B3GdLi6O9 (No. 14) | r2SCAN meta-GGA | vibrational free energy F_vib at T = 50 K: 93 meV per atom | vibrational free energy F_vib at T = 100 K: 92 meV per atom | vibrational free energy F_vib at T = 200 K: 86 meV per atom | vibrational free energy F_vib at T = 298 K: 73 meV per atom | vibrational free energy F_vib at T = 600 K: 4 meV per atom | vibrational free energy F_vib at T = 1000 K: -140 meV per atom
LaMg3Sb3 (No. 148) | r2SCAN+rVV10 | first-neighbor distance r(Mg–Sb): 2.84 Å | first-neighbor distance r(La–Sb): 3.26 Å
AgSi3Sr2 (No. 70) | r2SCAN meta-GGA | number of electrons in occupied 4d states per Ag atom: 9.8 | band center ε_4d − E_F of occupied Ag states: -5.55 eV | number of electrons in occupied 3p states per Si atom: 3.5 | band center ε_3p − E_F of occupied Si states: -2.83 eV
N6NbTa3V2 (No. 174) | r2SCAN meta-GGA | E_form: -1.24 eV per atom
Cu2NiSn4(001) surface (No. 12), 15.4 Å film | BEEF-vdW | work function φ: 4.31 eV
C12H22ClNO4 (No. 4) | r2SCAN+rVV10 | E_form: -0.37 eV per atom
MgSnTi2 (No. 123), In atom occupying a Mg lattice site, 1 in 8 | HSE06 hybrid DFT | ΔE_sub: -0.41 eV
Co4ZnZr (No. 216) | r2SCAN meta-GGA | principal component of the electric field gradient at the zirconium site: 0.00 ×10²¹ V/m² | principal component of the electric field gradient at the cobalt site: -3.98 ×10²¹ V/m² | cobalt electric field gradient (EFG) asymmetry parameter: 0.00 | modulus of the cobalt nuclear quadrupole coupling e²Qq/h: 40.4 MHz | position of the highest-frequency peak in the cobalt NQR spectrum: 8.65 MHz | principal component of the electric field gradient at the zinc site: 0.00 ×10²¹ V/m²